Simulation summary

Crystal	Symmetry	Theory	Result
α-ZrSi	-	r2SCAN, quasi-harmonic to first order, at constant pressure, with the electrons' part, if any	heat capacity at constant pressure at room temperature (r2SCAN) 44.6 J/(mol K)
CrAl	Pnma	PBEsol+DMFT	Sommerfeld constant 1.568 mJ/(mol K²)